RuNiGaAl (Pmmm, no. 47) was studied in PBEsol+DMFT, where its electronic heat capacity coefficient γ equals 3.412 mJ/(mol K²).
Co3NiAl3 (R3m, no. 160) was studied in PBEsol+DMFT, where its electronic heat capacity coefficient γ equals 47.600 mJ/(mol K²).
Ru3Ni2Co2 (C2/m, no. 12) was studied in PBEsol+DMFT, where its electronic heat capacity coefficient γ equals 35.973 mJ/(mol K²).
TiNbGe (P-62m, no. 189) was studied in PBEsol+DMFT, where its electronic heat capacity coefficient γ equals 4.851 mJ/(mol K²).
WRuCu (I4mm, no. 107) was studied in PBEsol+DMFT, where its electronic heat capacity coefficient γ equals 8.064 mJ/(mol K²).
Within PBEsol+DMFT, FePdTe4 (P2/m) is found to have an electronic heat capacity coefficient γ of 16.512 mJ/(mol K²).
The (001) surface of VSn (I4/mmm) (14.8 Å film) was studied in PBEsol+DMFT, where its electronic heat capacity coefficient γ equals 3.964 mJ/(mol K²).
A (110)-cut slab of MoMn2Al (thickness ≈ 8 Å, Ga substituted for the outermost Al) was studied in PBEsol+DMFT, where its electronic heat capacity coefficient γ equals 51.88 mJ/(mol K²).
Within PBEsol+DMFT, MnCo5Ga6 (Immm, no. 71) is found to have an electronic heat capacity coefficient γ of 41.99 mJ/(mol K²).
Co2RuSi2 (I4/mmm, no. 139) (biaxially strained by +1% in the (001) plane) was studied in PBEsol+DMFT, where its electronic heat capacity coefficient γ equals 22.815 mJ/(mol K²).
Within PBEsol+DMFT, CrNi3As2 (Ibam, no. 72) is found to have an electronic heat capacity coefficient γ of 37.230 mJ/(mol K²).
Within PBEsol+DMFT, WNi4Al (F-43m, no. 216) (using the WMn4Al cell parameters) is found to have an electronic heat capacity coefficient γ of 22.224 mJ/(mol K²).
PdCuGa2 (Fm-3m, no. 225) was studied in PBEsol+DMFT, where its electronic heat capacity coefficient γ equals 1.932 mJ/(mol K²).
TaTiCo2 (P4/mmm, no. 123) was studied in PBEsol+DMFT, where its electronic heat capacity coefficient γ equals 20.668 mJ/(mol K²).
Within PBEsol+DMFT, Ta2MoCrN4 (P-6m2, no. 187) is found to have an electronic heat capacity coefficient γ of 12.784 mJ/(mol K²).
Within PBEsol+DMFT, Co6TiSi4 (P-6m2) is found to have an electronic heat capacity coefficient γ of 23.76 mJ/(mol K²).
TiIrCo (P63/mmc) was studied in PBEsol+DMFT, where its electronic heat capacity coefficient γ equals 6.705 mJ/(mol K²).
Ti4CoCuAl4 (Amm2, no. 38) was studied in PBEsol+DMFT, where its electronic heat capacity coefficient γ equals 23.17 mJ/(mol K²).
Within PBEsol+DMFT, Hf2Ti2CN3 (Cmmm, no. 65) is found to have an electronic heat capacity coefficient γ of 7.840 mJ/(mol K²).
TiAs (P63/mmc) (+1.5% uniaxial strain along [11-20]) was studied in PBEsol+DMFT, where its electronic heat capacity coefficient γ equals 2.492 mJ/(mol K²).
Cu3InSe6 (Cmmm, no. 65) was studied in PBEsol+DMFT, where its electronic heat capacity coefficient γ equals 11.52 mJ/(mol K²).
Measurements on unstrained Ni (Fm-3m) find a Sommerfeld coefficient of 7.05 mJ/(mol K²) (heat capacity). Within PBEsol+DMFT, hcp Ni (sheared by +0.75% between the [0001] and [1-100] axes) is found to have an electronic heat capacity coefficient γ of 28.30 mJ/(mol K²).
Within PBEsol+DMFT, Ni4AlAs3 (P-6m2, no. 187) is found to have an electronic heat capacity coefficient γ of 12.656 mJ/(mol K²).
KFeP (P4/nmm, no. 129) (at p = 1.5 GPa) was studied in PBEsol+DMFT, where its electronic heat capacity coefficient γ equals 4.356 mJ/(mol K²).
Within PBEsol+DMFT, the (010) NiSnSb surface (Pmn21, no. 31) (10.9 Å thick layer) is found to have an electronic heat capacity coefficient γ of 6.243 mJ/(mol K²).
Sc2Co3Si (P63/mmc, no. 194) was studied in PBEsol+DMFT, where its electronic heat capacity coefficient γ equals 15.012 mJ/(mol K²).
BaNi2P2 (I4/mmm, no. 139) was studied in PBEsol+DMFT, where its electronic heat capacity coefficient γ equals 8.900 mJ/(mol K²).
VW2CN2 (C2, no. 5) (at p = 10 GPa) was studied in PBEsol+DMFT, where its electronic heat capacity coefficient γ equals 5.802 mJ/(mol K²).
Ti2CoZn (P4/mmm, no. 123) was studied in PBEsol+DMFT, where its electronic heat capacity coefficient γ equals 11.084 mJ/(mol K²).
TiMoIr4Ag2 (P-4m2, no. 115) was studied in PBEsol+DMFT, where its electronic heat capacity coefficient γ equals 12.432 mJ/(mol K²).
Nb2AlCo5 (C222, no. 21) was studied in PBEsol+DMFT, where its electronic heat capacity coefficient γ equals 44.016 mJ/(mol K²).
Within PBEsol+DMFT, TaCo7 (Fm-3m, no. 225) is found to have an electronic heat capacity coefficient γ of 68.920 mJ/(mol K²).